monoclinic K4In4Po3Te in No. 8 was studied in DFT (PBEsol), where its unit cell volume equals 904.8 Å³, its number of atoms in the cell equals 24 and its volume per atom equals 37.70 Å³.
rhombohedral francium bismuth chloride (FrBiCl6) in No. 148 was studied in DFT (PBEsol), where its unit cell volume (hexagonal axes, Z = 3) equals 755.8 Å³.
Within r2SCAN+rVV10, ZnGaSe2 in Cmc21 is found to have a unit cell volume of 3798 Å³ and a number of atoms in the cell of 160.
aragonite (calcium carbonate) was studied in DFT (PBE), where its unit cell volume (20 atoms) equals 233.6 Å³.
KLiPdO2 in C2/m was studied in DFT (PBEsol), where its unit cell volume (Z = 4) equals 314.6 Å³ and its volume per atom equals 15.73 Å³.
FrCl in Pm-3m was studied in r2SCAN+rVV10, where its unit cell volume equals 72.64 Å³, its number of formula units Z equals 1 and its volume per atom equals 36.32 Å³.
Within vdW-DF2, monoclinic intermetallic MnFeCo3Ni3 in No. 12 is found to have a unit cell volume (16 atoms) of 191.3 Å³.
scheelite-type YAsO4 in I41/a was studied in r2SCAN meta-GGA, where its unit cell volume equals 279.8 Å³ and its number of atoms in the cell equals 24.
Within r2SCAN+D3(BJ), Ti6TaIn5 in Cmmm is found to have a unit cell volume (Z = 2) of 440.3 Å³ and a volume per atom of 18.35 Å³.
triclinic titanium tin silicide (Ti8SnSi7) in No. 2 was studied in r2SCAN meta-GGA, where its unit cell volume (32 atoms) equals 493.4 Å³.
Within r2SCAN meta-GGA, tetragonal HgGe6SiSb2 in No. 119 is found to have a unit cell volume (20 atoms) of 518.6 Å³.
Within SevenNet-l3i5 (machine-learned potential), hexagonal zirconium tantalum nitride (ZrTaN2) in No. 174 is found to have a unit cell volume of 148.3 Å³, a number of formula units Z of 3 and a volume per atom of 12.36 Å³.